First-principles data

K2Ag2TiSe4 (space group C222) / HSE06 / volume of the unit cell: 515.2 Å³ / number of atoms in the cell: 18
Tl₂CdCl₄ (space group P2₁) / r²SCAN+rVV10 / cell volume: 426.3 Å³ / number of atoms in the cell: 14
Th₃PaC₄ (space group R3̄m) / r2SCAN / unit cell volume (hexagonal axes): 447.1 Å³ / number of atoms in the cell: 24 / volume per atom: 18.63 Å³
TaVO₄ (space group P2₁/c) / RPBE / cell volume: 137.7 Å³ / number of atoms in the cell: 12
normal spinel MgGa₂O₄ / r2SCAN / cell volume: 582.4 Å³ / number of atoms in the cell: 56
SnB₂O₃F₂ (space group P31m) / r²SCAN+rVV10 / unit cell volume (Z = 1): 81.76 Å³
ScZrTi₂As₂ (space group I4mm) / HSE06 / unit-cell volume (Z = 2): 210.8 Å³
BaTiO3 (space group Amm2) / PBE / cell volume (Z = 2): 133.4 Å³ / volume per atom: 13.34 Å³
Ga₃Al₂N₂As₃ (space group R3m) / r2SCAN / unit cell volume (hexagonal axes, Z = 3): 531.6 Å³ / volume per atom: 17.72 Å³
Ni₂In (space group P3̄m1) / PBEsol / cell volume: 79.90 Å³ / number of atoms in the cell: 6
MnCu₄ZnGa₂ (space group P4/mmm) / MACE-MPA-0 (machine-learned potential) / unit-cell volume (Z = 1): 106.5 Å³ / volume per atom: 13.31 Å³
NiFe (space group C2/m) / PBEsol / cell volume V: 43.02 Å³ / number of formula units Z: 2
Ti₂HfVSi₈ (space group C222) / rev-vdW-DF2 / cell volume: 342.1 Å³ / number of atoms in the cell: 24
3R-WS₂ (space group R3m) / SevenNet-l3i5+D3(BJ) (machine-learned potential) / cell volume V (hexagonal axes): 155.9 Å³ / number of formula units Z: 3
RbNaCoMnSe3 (space group P212121) / r2SCAN / cell volume: 732.2 Å³ / number of atoms in the cell: 28 / volume per atom: 26.15 Å³
B2 LuAu (space group Pm-3m) / PBEsol / unit cell volume: 42.09 Å³ / number of atoms in the cell: 2
Tb₃FeB₇ (space group Cmcm) / r2SCAN / unit cell volume (44 atoms): 503.8 Å³
Zn2HfTiO6 (space group R3) / SevenNet-l3i5+D3(BJ) (machine-learned potential) / cell volume (hexagonal axes): 329.0 Å³ / number of atoms in the cell: 30 / volume per atom: 10.97 Å³
NbReS₂Se₂ (space group P6̄m2) / r²SCAN+D3(BJ) / unit cell volume: 119.5 Å³ / number of atoms in the cell: 6
Mg7HgSe6Te2 (space group Amm2) / LDA / unit cell volume: 881.4 Å³ / number of atoms in the cell: 32
TaNbCSe2 (space group Cm) / r²SCAN+D3(BJ)-ATM / volume of the unit cell (30 atoms): 526.3 Å³
Ru4Ni3PdP4 (space group P-43m) / PBEsol / cell volume (12 atoms): 156.0 Å³ / volume per atom: 13.00 Å³
Pb₂SSe (space group R3̄m) / r2SCAN / unit cell volume (hexagonal axes): 333.7 Å³ / number of formula units Z: 3
TiPtNi₂Ge₂ (space group P4mm) / PBEsol / cell volume V (6 atoms): 81.64 Å³
C₁₈H₁₂N₄ (space group P1̄) / r²SCAN+D3(BJ) (remark: doubtful: the cell isn't fully relaxed) / conventional cell volume (Z = 1): 357.2 Å³
Lu₂SiSe (space group R3̄m) / PET-OMat-S (machine-learned potential) / conventional cell volume (hexagonal axes, Z = 3): 279.6 Å³
Nb₅Ge₃C (space group P6₃/mcm) / r2SCAN / volume of the conventional unit cell (Z = 2): 275.8 Å³ / volume per atom: 15.32 Å³
Cu₅PtNi₂ (space group I4/mmm) / rev-vdW-DF2 / cell volume V: 190.8 Å³ / number of atoms in the cell: 16
Cs3Pr2YSe6 (space group C2/m) / r²SCAN+rVV10 / volume of the conventional unit cell: 811.9 Å³ / number of atoms in the cell: 24
Mg₂AlNbO₆ (space group R3) / MACE-MPA-0 (machine-learned potential) / cell volume (hexagonal axes, 30 atoms): 314.9 Å³
ClO2F (space group Cc) / r²SCAN+rVV10 / unit-cell volume (Z = 4): 245.1 Å³ / volume per atom: 15.32 Å³
EuHP4O12 (space group P-1) / r2SCAN / unit cell volume: 463.0 Å³ / number of atoms in the cell: 36